F-43m NbRuSb(110) on P42/mnm MnO2(110) by r2SCAN+rVV10 with HSE06 band edges → valence offset (film less substrate) 0.94 eV, conduction offset (film less substrate) 0.16 eV
Pnma SrSnO3(010) on Fm-3m CaS(100) by r2SCAN+rVV10 with HSE06 band edges → valence offset (film less substrate) -1.78 eV, conduction offset (film less substrate) -1.60 eV